ThC (Fm-3m): calculated and measured properties

Thermal expansion at 300 K. Calculations give 9.8 10⁻⁶/K with PET-OMat, quasi-harmonic to first order (on a structure that the potential relaxed and DFT didn't), by a learned potential. Measurements give 6.48 10⁻⁶/K (rock salt).

Heat capacity at 300 K. Calculations give 46.2 J/(K mol ThC) with PET-OMat, quasi-harmonic to first order, at constant pressure (on a structure that the potential relaxed and DFT didn't), by a learned potential. Experiment gives 44 J/(mol K) (heat capacity, rock-salt, 298 K).